First-principles data

According to optB88-vdW, SrAgIn2 (space group R3m, #160) has an electronic density of states near the Fermi level (within about 0.2 eV) of 0.424 states/eV per atom and a mean magnitude of the group velocity on the Fermi surface of 6.934 10⁵ m/s.

At the HSE06 level, SrCuO2 (space group Cmcm, #63) ([001], [100] shear strain component = +3.38%) shows an electronic density of states near the Fermi level (within about 0.2 eV) of 0.107 states/eV per atom.

According to r²SCAN, CuAl (space group P42/mmc) (remark: doubtful) has an electronic density of states near the Fermi level (within about 0.2 eV) of 0.241 states/eV per atom.

At the r²SCAN level, Mg2AuCu (space group P4/mmm, #123) shows an electronic density of states near the Fermi level (within about 0.2 eV) of 0.275 states/eV per atom, a mean magnitude of the group velocity on the Fermi surface of 11.74 10⁵ m/s, a direction-averaged ω_p of 8.379 eV, an unscreened plasma energy in the basal plane of 8.415 eV, an intraband plasma frequency ω_p (E ∥ c) of 8.307 eV and a ⟨ρλ⟩ (orientational average) of 9.004 10⁻¹⁶ Ω m².

At the LDA level, Lu3TeS2 (space group P-3m1, #164) (lattice parameters set to La3TeS2 values) shows an electronic density of states near the Fermi level (within about 0.2 eV) of 0.680 states/eV per atom.

At the HISS level, FeIr7 (space group Fm-3m, #225) (external pressure of 10 GPa) (remark: not the ground state; doubtful) shows an electronic density of states near the Fermi level (within about 0.2 eV) of 0.548 states/eV per atom.

At the vdW-DF2 level, the (100) facet of HfMoGe (space group Pnma, #62) (7.0 Å thick layer) shows an electronic density of states near the Fermi level (within about 0.2 eV) of 0.746 states/eV per atom.

At the GGA-PBEsol level, FeCo2Rh (space group I-4m2, #119) (external pressure of 4 GPa) shows an electronic density of states near the Fermi level (within about 0.2 eV) of 1.597 states/eV per atom, a mean magnitude of the group velocity on the Fermi surface of 2.278 10⁵ m/s, a spin polarisation near the Fermi level of 7.89 % and a max. atomic spin moment m_s of 2.393 μ_B.